First-principles data

compound, space group, functional, percent change in lattice parameter a per 1% change in volume, % change in c per 1% change in cell volume
La4MnOS6, P6_3mc, r2SCAN, 0.32, 0.36